Computed values

At the r2SCAN meta-GGA level, tetragonal V2CuAl [I4/mmm] shows a resistivity times mean free path along worst axis of 14.8 ×10⁻¹⁶ Ω m².